Simulation summary

| compound | space group | method | result |
|---|---|---|---|
| Bi2Ge3O9 | P63/m | HSEsol | unit cell volume 411.6 Å³; number of formula units Z 2 |
| potassium manganese gold fluoride K2MnAuF8 | C2/m | r2SCAN+U+rVV10 | unit cell volume (24 atoms) 389.8 Å³ |
| L12 NbCo3 | - | GGA-PBEsol | unit cell volume 46.16 Å³; number of formula units Z 1 |
| intermetallic TaMo | P4/nmm | GGA-PBE | unit cell volume (4 atoms) 67.81 Å³ |
| Ru9Rh | P-6m2 | SevenNet-0 (machine-learned potential) | unit cell volume 139.9 Å³; number of atoms in the cell 10 |
| cobalt niobium germanide Co2NbGe2 | I4/mmm | PET-OMat-S (machine-learned potential) | unit cell volume 140.8 Å³; number of atoms in the cell 10 |
| In2ZrCl6 | P-3m1 | r2SCAN+rVV10 | unit cell volume (9 atoms) 242.6 Å³; volume per atom 26.95 Å³ |
| intermetallic TiMo | Pmmn | r²SCAN | unit cell volume (8 atoms) 128.7 Å³; volume per atom 16.09 Å³ |
| SbGa3Al2N6 | Cm | GGA-PBE | unit cell volume (Z = 2) 295.9 Å³ |
| K3Pr(PO4)2 | P21/m | r²SCAN | unit cell volume (Z = 2) 404.6 Å³ |
| strontium zirconium lead oxide Sr2ZrPbO6 | P4/mmm | GGA-PBE | unit cell volume 150.5 Å³; number of atoms in the cell 10; volume per atom 15.05 Å³ |
| CdZn4Se5 | I4/mmm | GGA-PBEsol | unit cell volume 385.0 Å³; number of formula units Z 2 |